Computed values

BEEF-vdW run on ZrGe3 (Cmcm, orthorhombic), compare: mixture finished: energy of formation ΔE_f at the BEEF-vdW level = -0.323 eV atom⁻¹, BEEF-vdW ensemble standard deviation of the formation energy = 0.161 eV atom⁻¹, spread in the energy relative to the mixture of competing phases = 41 meV per atom, fraction of the ensemble in which it is lower in energy than the mixture of competing phases = 1 %